DFT results

Ba2IrO4 (space group I4/mmm, #139) by SevenNet-l3i5 (machine-learned potential) => cell volume (14 atoms) 223.5 Å³
RbZnP (space group P63/mmc) by LAK => cell volume (Z = 2) 160.4 Å³
TaNbAl6 (space group P4/mmm) by GGA-PBEsol => cell volume 124.9 Å³, number of formula units Z 1, volume per atom 15.62 Å³
Pd4Pt4Zn3 (space group Cm, #8) by GGA-PBEsol => cell volume 316.7 Å³, number of formula units Z 2
InB3N2P2 (space group P2_1/m, #11) by PBE+D3(BJ) => cell volume (Z = 2) 216.0 Å³
MgMnCuPt (space group F-43m, #216) by GGA-PBEsol (remark: not the ground state) => cell volume (Z = 4) 227.9 Å³, volume per atom 14.24 Å³
In4Sb3As (space group I-42m) by r2SCAN+rVV10 => cell volume 527.0 Å³, number of atoms in the cell 16
Ti3TaZn2 (space group P-3m1, #164) by PET-MAD-S 1.6 (machine-learned potential) => cell volume 95.61 Å³, number of atoms in the cell 6